Calculated properties

Calculations on Ta16Cu2Au2Al3Ga (space group I422) with r²SCAN yield a volume of the conventional unit cell of 817.6 Å³ and a number of atoms in the cell of 48.
Calculations on Ca$_{4}$Pd$_{3}$PtZn$_{2}$ (space group C2) with AM05 yield a volume of the conventional unit cell (20 atoms) of 412.3 Å³.
With PET-OMat-S (machine-learned potential), we obtain for Y$_{2}$Sc$_{2}$AlInN$_{6}$ (space group Cm) a volume of the conventional unit cell of 298.9 Å³, a number of formula units Z of 2 and a volume per atom of 12.45 Å³.
Calculations on LaRhGa$_{3}$ (space group I4mm) with rev-vdW-DF2 yield a volume of the conventional unit cell (Z = 2) of 201.2 Å³.
With r²SCAN+rVV10, we obtain for Y$_{4}$OsBr$_{4}$ (space group C2/c) a volume of the conventional unit cell (Z = 4) of 1019 Å³.
Calculations on Zn2Ni2O5 (space group C2/m) with r²SCAN+U yield a volume of the conventional unit cell (36 atoms) of 359.3 Å³.
With PBEsol, we obtain for Ti3MoCo2Si2Ge (space group Ima2) a volume of the conventional unit cell of 485.6 Å³, a number of atoms in the cell of 36 and a volume per atom of 13.49 Å³.
With GFN1-xTB (tight binding), we obtain for InGa3N4 (space group Pm) a volume of the conventional unit cell (8 atoms) of 111.1 Å³ and a volume per atom of 13.89 Å³.
Calculations on Ga$_{7}$AlS$_{8}$ (space group P3m1) with HSE06+D3(BJ) yield a volume of the conventional unit cell of 333.4 Å³ and a number of formula units Z of 1.
With PET-OMAD-S (machine-learned potential), we obtain for ordered LaSe$_{0.8}$S$_{0.2}$ (space group I4/mmm) a volume of the conventional unit cell of 534.4 Å³ and a number of atoms in the cell of 20.
With r²SCAN0, we obtain for B1 cerium monosulfide a volume of the conventional unit cell (8 atoms) of 195.6 Å³.
With GFN1-xTB (tight binding), we obtain for In$_{2}$GaN$_{3}$ (space group P$\bar{3}$m1) a volume of the conventional unit cell (6 atoms) of 78.37 Å³.